* M-type lutetium tantalate (C2/c, no. 15): PBE unit cell volume 287.5 Å³, number of formula units Z 4
* SrCa4O5 (C2/m): MACE-MPA-0 (machine-learned potential) unit cell volume (20 atoms) 296.2 Å³
* CuFeMn2O6 (R3): SevenNet-l3i5 (machine-learned potential) unit cell volume (hexagonal axes, 30 atoms) 306.6 Å³
* Sc$_4$KAs$_3$Te$_2$ (R$\bar{3}$m, no. 166): r2SCAN unit cell volume (hexagonal axes) 739.2 Å³, number of formula units Z 3, volume per atom 24.64 Å³
* MoRaF$_6$ (R$\bar{3}$m, no. 166): r2SCAN unit cell volume (hexagonal axes, Z = 3) 377.6 Å³
* SnTiO$_4$ (Cmmm, no. 65): r2SCAN unit cell volume (Z = 2) 135.0 Å³
* MoGaO$_4$F (P4/nmm, no. 129): HSE12s unit cell volume (Z = 2) 180.7 Å³, volume per atom 12.91 Å³
* gahnite (zinc aluminate): r2SCAN0 unit cell volume (Z = 8) 518.0 Å³
* CoCu3Pt4 (P4/mmm): MACE-MPA-0 (machine-learned potential) unit cell volume (Z = 1) 110.1 Å³, volume per atom 13.77 Å³
* VIr3Al2 (P4/mmm): HSE06 unit cell volume (6 atoms) 80.24 Å³
* ScSeCl (F$\bar{4}$3m, no. 216): rSCAN unit cell volume 270.1 Å³, number of formula units Z 4
* Pt$_5$PdCo$_2$ (I4/mmm, no. 139): EAM (force field) unit cell volume 222.6 Å³, number of atoms in the cell 16
* CdK$_2$GeTe$_4$ (I$\bar{4}$, no. 82): SevenNet-0+D3(BJ) (machine-learned potential) (remark: doubtful: it relaxed to a cell whose proportions differ from the given one's by over 8%) unit cell volume 547.0 Å³, number of formula units Z 2
* ZnGa$_2$GeN$_4$ (I$\bar{4}$, no. 82): PBEsol unit cell volume (Z = 2) 181.1 Å³
* Al$_5$As$_2$Sb$_3$ (Imm2, no. 44): PET-OMat-S (machine-learned potential) unit cell volume 547.4 Å³, number of formula units Z 2
* natisite-type lithium titanium silicate: PBEsol unit cell volume 181.6 Å³, number of atoms in the cell 18, volume per atom 10.09 Å³
* AuNiSr$_3$ (C2/m, no. 12): r2SCAN+rVV10 unit cell volume 678.7 Å³, number of formula units Z 4
* beta-Si3N4 (P63/m): PBEsol unit cell volume 146.7 Å³, number of formula units Z 2
* ordered Zr$_{0.75}$Ti$_{0.25}$B$_2$ (Fmmm, no. 69): r2SCAN unit cell volume (48 atoms) 474.7 Å³, volume per atom 9.890 Å³
* Bi$_3$RhCa$_3$ (Pnma, no. 62): r2SCAN+rVV10 unit cell volume (28 atoms) 865.8 Å³
* ordered PtSi$_{0.5}$Ge$_{1.5}$ (Pm, no. 6): vdW-DF3-opt2 unit cell volume (6 atoms) 104.2 Å³, volume per atom 17.37 Å³
* akimotoite (MgSiO3) (R-3): PBE unit cell volume (hexagonal axes, Z = 6) 274.8 Å³, volume per atom 9.162 Å³
* HgCaOS (P6$_3$mc, no. 186): r2SCAN unit cell volume 158.9 Å³, number of formula units Z 2
* ordered Zr$_{0.5}$Ti$_{0.5}$Te$_2$ (P2/m, no. 10): r2SCAN+D3(BJ) unit cell volume 173.3 Å³, number of atoms in the cell 6